{"formula": "Na2 Np1 O6 Rb3", "sg": "C2/m, monoclinic", "xc": "r2SCAN shifted to the HSE06 gap", "n_∞": 1.84, "high-frequency dielectric constant ε_∞": 3.38, "refractive index n (λ = 589 nm)": 1.89, "birefringence Δn at long wavelengths": 0.011, "optical anisotropy Δn (589 nm)": 0.011, "Abbe coefficient": 23}
{"formula": "Ce1 Cl7 Na3", "sg": "Cm, monoclinic", "xc": "r2SCAN+rVV10", "cell volume per atom [Å3/atom]": 25}